Computed values

## Si6GeC3Sn2 (Cm)
DFT (PBE) results
cell volume V: 424.9 Å³
number of atoms in the cell: 24

## Ta4MnBa3O15 (P4/mbm)
r2SCAN+U results
cell volume V: 617.3 Å³
number of formula units Z: 2

## TlKI2 (P4/mmm)
r2SCAN+rVV10 results
cell volume V (Z = 1): 149.3 Å³

## AgRbO2 (Cmcm)
r2SCAN meta-GGA results
cell volume V (16 atoms): 338.7 Å³
volume per atom: 21.17 Å³

## Os3Mo (P63/mmc)
r2SCAN meta-GGA results
cell volume V (Z = 2): 115.0 Å³

## HfNi2Sb (P63/mmc)
MACE-MPA-0 (machine-learned potential) results
cell volume V: 127.1 Å³
number of formula units Z: 2

## Co4TaScLi2 (R-3m)
MACE-MPA-0 (machine-learned potential) results
cell volume V (hexagonal axes): 312.6 Å³
number of atoms in the cell: 24
volume per atom: 13.02 Å³

## Al2Mg3N4 (C2/c)
DFT (PBE) results
cell volume V: 399.6 Å³
number of atoms in the cell: 36
volume per atom: 11.10 Å³

## TiAg2MgSe4 (I-4)
MACE-MPA-0 (machine-learned potential) results
cell volume V (16 atoms): 435.4 Å³

## Au2Cs3I (Immm)
r2SCAN+D3(BJ)-ATM+SOC results
cell volume V (12 atoms): 605.3 Å³
volume per atom: 50.44 Å³

## Nb5Se4 (I4/m)
r2SCAN meta-GGA results
cell volume V: 341.1 Å³
number of formula units Z: 2

## Zr5HfS2Se10 (P1)
rev-vdW-DF2 results
cell volume V (Z = 1): 444.4 Å³
volume per atom: 24.69 Å³

## Ag2BaSiTe3Se (Cm)
r2SCAN+rVV10 results
cell volume V (16 atoms): 480.6 Å³
volume per atom: 30.04 Å³

## BiSr2CsO5 (Immm)
DFT (PBEsol) results
cell volume V (Z = 2): 314.7 Å³

## LaPdP (P63/mmc)
r2SCAN meta-GGA results
cell volume V (6 atoms): 126.7 Å³
volume per atom: 21.12 Å³

## Y2Se3 (Pnma)
r2SCAN+rVV10 results
cell volume V: 486.6 Å³
number of atoms in the cell: 20